* monoclinic Mg6In5Sb [P2/m]: r²SCAN (remark: metallic, and in good metals electrons carry most of the heat) ratio of bulk modulus to shear modulus 3.07, longitudinal elastic wave velocity (v_l) 3.64 km/s, speed of sound (transverse waves) 1.74 km/s, v_m 1.95 km/s, Debye temperature θ_D 205 K, κ_min 0.49 W/mK
* hexagonal Ba2Sr3Al5Sn [P-6m2]: r²SCAN mean imaginary part of the interband dielectric function from 800 to 2500 nm 27
* monoclinic RbPbVO5 [C2/c]: r²SCAN energy above hull (E_hull) 41 meV atom⁻¹, energy of cohesion 4.71 eV atom⁻¹, ρ_calc 5.54 g/cm3, formation energy with SOC -1.877 eV atom⁻¹
* rhombohedral La7Br12Cl [R-3]: r2SCAN+rVV10 formation energy from the elements -2.03 eV atom⁻¹
* orthorhombic YSc2Ge4 [Immm]: r²SCAN unit-cell parameter a 3.880 angstrom, unit-cell parameter b 4.071 angstrom, c 17.69 angstrom, ρ_calc 5.577 g/cm3, mean distance to the closest neighbouring atom 2.656 angstrom
* monoclinic CuFeCm2O6 [P21/c]: HSE calculated min. direct gap 1.84 eV
* RbCuCrTeSeS [P21/m]: r²SCAN size of the spin moment per chromium atom with spin-orbit interaction included 2.76 μB, net spin moment with SOC 2.65 μB per formula unit
* orthorhombic NiPdAuIn [Pmmm]: r²SCAN plasma frequency 3.72 eV, √⟨v_F²⟩ 6.41 ×10⁵ m/s, product of electrical resistivity ρ and carrier mean free path λ 23.7 ×10⁻¹⁶ Ω m², lowest plasma frequency ω_p 3.27 eV, maximum plasma frequency 4.34 eV, resistivity–mean free path product along the best axis 18.4 ×10⁻¹⁶ Ω m²